rhombohedral FeBiB$_{2}$O$_{6}$ [R-3], at the lattice parameters of YFeB$_{2}$O$_{6}$ / PBEsol+SOC / maximum local spin moment: 4.021 μB / maximum absolute local orbital moment: 0.020 μB
AgGa14Al [P4/mmm] / DFT-r2SCAN / Re(ε) at 633 nm: -59 / imaginary dielectric function ε$_{2}$(633 nm): 20
SrNi4As3 [P4/mmm] / DFT-r2SCAN / N_4d(E$_{F}$) of Sr in states/(eV·Sr atom): 0.24 / N_3d(E$_{F}$) of Ni in states/(eV·Ni atom): 0.79 / N_4s(E$_{F}$) of As in states/(eV·As atom): 0.041 / N_4p(E$_{F}$) of As in states/(eV·As atom): 0.48
orthorhombic Pt$_{2}$IrV$_{3}$ [Imma] / DFT-r2SCAN / density of states at the Fermi level: 0.59 per eV per atom